Simulation summary

DFT (r2SCAN) gives Sr2Au3Zn4Sn (P-4m2) a 400–700 nm absorption cross section per volume of a sphere in water in the small-particle limit of 21 μm²/μm³ and a 700–1350 nm absorption cross section per volume of a sphere in water in the small-particle limit of 4.7 μm²/μm³.

DFT (r2SCAN) predicts that Ta5Al3B (P63/mcm) has a 400–700 nm absorption cross section per volume of a sphere in water in the small-particle limit of 13 μm²/μm³ and a 700–1350 nm absorption cross section per volume of a sphere in water in the small-particle limit of 4.6 μm²/μm³.

DFT (r2SCAN) predicts that Rh12Ir3Pt (P4/mmm) has a 400–700 nm absorption cross section per volume of a sphere in water in the small-particle limit of 6.5 μm²/μm³ and a 700–1350 nm absorption cross section per volume of a sphere in water in the small-particle limit of 1.5 μm²/μm³.

DFT (r2SCAN) gives Ca2MgZn4Al3 (P-4m2) a 400–700 nm absorption cross section per volume of a sphere in water in the small-particle limit of 16 μm²/μm³ and a 700–1350 nm absorption cross section per volume of a sphere in water in the small-particle limit of 5.9 μm²/μm³.

DFT (r2SCAN) predicts that BaMg3 (Cmcm) has a 400–700 nm absorption cross section per volume of a sphere in water in the small-particle limit of 20 μm²/μm³ and a 700–1350 nm absorption cross section per volume of a sphere in water in the small-particle limit of 4.8 μm²/μm³.

DFT (r2SCAN) gives Ni3RhAl4 (P4/mmm) a 400–700 nm absorption cross section per volume of a sphere in water in the small-particle limit of 22 μm²/μm³ and a 700–1350 nm absorption cross section per volume of a sphere in water in the small-particle limit of 7.2 μm²/μm³.

DFT (r2SCAN) gives Sr2NiCu3As4 (P-4m2) a 400–700 nm absorption cross section per volume of a sphere in water in the small-particle limit of 22 μm²/μm³ and a 700–1350 nm absorption cross section per volume of a sphere in water in the small-particle limit of 8.6 μm²/μm³.

DFT (r2SCAN) predicts that Li2CuAl2 (R-3m) has a 400–700 nm absorption cross section per volume of a sphere in water in the small-particle limit of 10 μm²/μm³ and a 700–1350 nm absorption cross section per volume of a sphere in water in the small-particle limit of 9.4 μm²/μm³.

DFT (r2SCAN) predicts that CaNi3Ga2 (P6/mmm) has a 400–700 nm absorption cross section per volume of a sphere in water in the small-particle limit of 26 μm²/μm³ and a 700–1350 nm absorption cross section per volume of a sphere in water in the small-particle limit of 4.2 μm²/μm³.

r2SCAN+rVV10 gives La4SiAsSe2 (P2/m) a 400–700 nm absorption cross section per volume of a sphere in water in the small-particle limit of 12 μm²/μm³ and a 700–1350 nm absorption cross section per volume of a sphere in water in the small-particle limit of 7.6 μm²/μm³.

DFT (r2SCAN) predicts that Sc6NiRh5 (Immm) has a 400–700 nm absorption cross section per volume of a sphere in water in the small-particle limit of 22 μm²/μm³ and a 700–1350 nm absorption cross section per volume of a sphere in water in the small-particle limit of 6.3 μm²/μm³.

DFT (r2SCAN) gives Sc2Rh4Pd2B (I4/mmm) a 400–700 nm absorption cross section per volume of a sphere in water in the small-particle limit of 10 μm²/μm³ and a 700–1350 nm absorption cross section per volume of a sphere in water in the small-particle limit of 5.6 μm²/μm³.

DFT (r2SCAN) gives CaNi2Ga5 (Immm) a 400–700 nm absorption cross section per volume of a sphere in water in the small-particle limit of 16 μm²/μm³ and a 700–1350 nm absorption cross section per volume of a sphere in water in the small-particle limit of 4.2 μm²/μm³.

DFT (r2SCAN) gives InSn (P21/m) a 400–700 nm absorption cross section per volume of a sphere in water in the small-particle limit of 4.9 μm²/μm³ and a 700–1350 nm absorption cross section per volume of a sphere in water in the small-particle limit of 1.5 μm²/μm³.

DFT (r2SCAN) gives Sr4MgRh3O12 (Im-3m) a 400–700 nm absorption cross section per volume of a sphere in water in the small-particle limit of 30 μm²/μm³ and a 700–1350 nm absorption cross section per volume of a sphere in water in the small-particle limit of 15 μm²/μm³.

DFT (r2SCAN) gives PuAlSiH (P-6m2) a 400–700 nm absorption cross section per volume of a sphere in water in the small-particle limit of 10 μm²/μm³ and a 700–1350 nm absorption cross section per volume of a sphere in water in the small-particle limit of 4.4 μm²/μm³.

r2SCAN+rVV10 predicts that La5BiSb4 (Immm) has a 400–700 nm absorption cross section per volume of a sphere in water in the small-particle limit of 11 μm²/μm³ and a 700–1350 nm absorption cross section per volume of a sphere in water in the small-particle limit of 4.8 μm²/μm³.

DFT (r2SCAN) gives Ce2Ir3Be (R-3m) a 400–700 nm absorption cross section per volume of a sphere in water in the small-particle limit of 9.5 μm²/μm³ and a 700–1350 nm absorption cross section per volume of a sphere in water in the small-particle limit of 3.1 μm²/μm³.

DFT (r2SCAN) gives Mg3Pd4Si (I4/mmm) a 400–700 nm absorption cross section per volume of a sphere in water in the small-particle limit of 33 μm²/μm³ and a 700–1350 nm absorption cross section per volume of a sphere in water in the small-particle limit of 3.2 μm²/μm³.

DFT (r2SCAN) gives Ni2PtAl (P4/mmm) a 400–700 nm absorption cross section per volume of a sphere in water in the small-particle limit of 14 μm²/μm³ and a 700–1350 nm absorption cross section per volume of a sphere in water in the small-particle limit of 3.2 μm²/μm³.

DFT (r2SCAN) gives Ba2AgAu3Sn4 (P-4m2) a 400–700 nm absorption cross section per volume of a sphere in water in the small-particle limit of 21 μm²/μm³ and a 700–1350 nm absorption cross section per volume of a sphere in water in the small-particle limit of 7.2 μm²/μm³.

DFT (r2SCAN) gives YAgPd6O8 (Pm-3) a 400–700 nm absorption cross section per volume of a sphere in water in the small-particle limit of 17 μm²/μm³ and a 700–1350 nm absorption cross section per volume of a sphere in water in the small-particle limit of 4.8 μm²/μm³.

DFT (r2SCAN) gives CaMgP (I4/mmm) a 400–700 nm absorption cross section per volume of a sphere in water in the small-particle limit of 10 μm²/μm³ and a 700–1350 nm absorption cross section per volume of a sphere in water in the small-particle limit of 1.9 μm²/μm³.

DFT (r2SCAN) predicts that Ti3AlC (Cmcm) has a 400–700 nm absorption cross section per volume of a sphere in water in the small-particle limit of 15 μm²/μm³ and a 700–1350 nm absorption cross section per volume of a sphere in water in the small-particle limit of 5.6 μm²/μm³.